{"formula": "La4SeO3", "sg": "Pm-3m, No. 221", "xc": "GGA-PBEsol", "mean linear thermal expansion coefficient at 300 K [10⁻⁶/K]": 22.03, "mean Grüneisen parameter at 300 K": 3.598, "heat capacity at constant pressure at 300 K [J/(mol K)]": 205.52, "entropy at 298.15 K [J/(mol K)]": 302.72}
{"formula": "KBiW2O8", "sg": "C2/c, No. 15", "xc": "r²SCAN", "isochoric heat capacity (50 K) [J/(mol K)]": 58, "isochoric heat capacity (100 K) [J/(mol K)]": 119, "isochoric heat capacity (200 K) [J/(mol K)]": 191, "isochoric heat capacity (298 K) [J/(mol K)]": 230, "isochoric heat capacity (600 K) [J/(mol K)]": 276, "isochoric heat capacity (1000 K) [J/(mol K)]": 290}